Formula	Space group	Case	Theory	Result
Rb2Cu2HfS4	C222	+3% uniaxial strain along [001]	HSEsol	lowest optical phonon at the zone centre (negative if imaginary) 49.29 cm⁻¹
Ba1 S4 Tm2	#62	-	r2SCAN+rVV10	electron density of states mass 0.54 m_e; effective density of conduction states at 300 K 1e+19 per cm³; distance to the next conduction band 0.33 eV; hole mass 0.94 m_e; hole density of states mass 1.4 m_e; effective density of valence states at 300 K 3.9e+19 per cm³
VMoIr2	P4/mmm	-	r²SCAN	plasma frequency 7.19 eV; rms Fermi velocity 5.89 ×10⁵ m/s; resistivity times mean free path 6.10 ×10⁻¹⁶ Ω m²; lowest plasma frequency 6.89 eV; highest plasma frequency 7.34 eV; resistivity times mean free path along best axis 5.69 ×10⁻¹⁶ Ω m²
PbCH5SBr3	#6	-	r²SCAN	volume 20 Å³ per atom
Au1 F6 Ta1	#148	-	HSE	calculated band gap 3.7 eV
In3 Sc2 Sr1	#123	-	r²SCAN	mean Bader charge (Sr) 1.24 e; mean Bader charge (Sc) 1.36 e; mean Bader charge (In) -1.32 e
BaRu3O6	Cmcm	-	r²SCAN	formation energy -1.5 eV per atom
Nb3 Te2	#139	(001) plane strained biaxially by +1%	HSE06+D3(BJ)	lowest optical phonon at the zone centre (negative if imaginary) 54.88 cm⁻¹
Pd2AuZn3	P4/mmm	-	r²SCAN	permittivity at 633 nm (ε1) -12; permittivity at 633 nm (ε2) 5.3
Cd1 Pb2 S1 Se2	#44	-	LDA	bulk modulus 65 GPa
In5 Sn1	#65	-	PET-OMAD-S (machine-learned potential)	lowest optical phonon at the zone centre (negative if imaginary) 38.96 cm⁻¹
Ca1 Co2 F8 Mg1	#65	-	r2SCAN+U	shear modulus 32.5 GPa; Young's modulus 87.8 GPa; Poisson ratio 0.35; density 3.72 g/cm³; hydrostatic bulk modulus 97.9 GPa; universal anisotropy index 4.5
PbHf0.25Sn0.75O3/KTa0.25Nb0.75O3 heterostructure on a (001) KTa0.25Nb0.75O3 substrate	-	-	a dielectric-dependent hybrid + spin-orbit coupling	hole barrier from the first layer into the second 0.495 eV; calculated first layer's gap 3.357 eV; calculated second layer's gap 3.019 eV
Bi1 Sb1 Ti2 Zr2	#107	-	GGA-PBEsol	lattice constant a 3.968 Å; lattice constant c 15.66 Å; density 8.199 g/cm³; mean distance to the nearest neighbour 2.854 Å
Ti2Nb4Mo3	P-3m1	-	r²SCAN	electrons per atom (filled shells, Ti 3d) 2.8; band centre from the Fermi level (filled shells, Ti 3d) -1.38 eV; electrons per atom (filled shells, Nb 4d) 4.3; band centre from the Fermi level (filled shells, Nb 4d) -1.87 eV; electrons per atom (filled shells, Mo 4d) 5.3; band centre from the Fermi level (filled shells, Mo 4d) -2.04 eV
H1 Li1 Nd2 O3	#71	-	r²SCAN	mean Bader charge (Li) 0.87 e; mean Bader charge (Nd) 2.10 e; mean Bader charge (O) -1.46 e; mean Bader charge (H) -0.69 e